DFT results

[PBE+U] Mg-Gd-Pt-Cd compound Mg2GdPtCd2 (P-62m): conventional cell volume (18 atoms) = 395.6 Å³
[LDA] BaHfH6 (C2/m): volume of the unit cell (16 atoms) = 144.7 Å³
[PET-OMat-S (machine-learned potential)] Cd3Se2Te (I-4m2): volume of the unit cell = 383.6 Å³, number of formula units Z = 2
[r2SCAN] Y-Pt-Al compound Y2PtAl3 (R-3m): unit cell volume (hexagonal axes) = 347.4 Å³, number of atoms in the cell = 18
[SevenNet-l3i5 (machine-learned potential)] TaNbAsP (Pmm2): unit cell volume = 135.9 Å³, number of formula units Z = 2
[LDA] Li3Bi (P63/mmc): cell volume = 157.9 Å³, number of atoms in the cell = 8
[r2SCAN+rVV10] Cs2Sn2S5 (P-43m): cell volume V = 707.8 Å³, number of formula units Z = 2
[PBEsol] InGaAlAs3 (Imm2): unit cell volume = 294.1 Å³, number of formula units Z = 2, volume per atom = 24.51 Å³